Computed values

Within DFT-r2SCAN, rock-salt LaSe [Fm-3m] is found to have a near-Fermi-level density of states (DOS, window half-width ≈ 0.2 eV) of 0.608 states/eV per atom, an avg. Fermi velocity vF of 6.814 10⁵ m/s, a Hill-averaged shear modulus GH of 34.21 GPa, a Young's modulus (Voigt–Reuss–Hill average) of 88.78 GPa, a C11 of 178.3 GPa and a C12 of 20.44 GPa. Within r²SCAN+rVV10, HoSiS3 [R-3] is found to have a density ρ of 4.13 g cm⁻³.